| Crystal | Symmetry | Method | Result |
|---|---|---|---|
| trigonal V3GaCN | #164 | r2SCAN | 2p orbital population per C atom (occupied states) 3.2; normalized first moment of the occupied C 2p projected density of states about E_F -4.75 eV; 2p orbital population per N atom (occupied states) 4.2; normalized first moment of the occupied N 2p projected density of states about E_F -6.07 eV |
| monoclinic La4GaTe2Se | #10 | r2SCAN+rVV10 | 4p orbital population per Se atom (occupied states) 4.5; normalized first moment of the occupied Se 4p projected density of states about E_F -4.18 eV |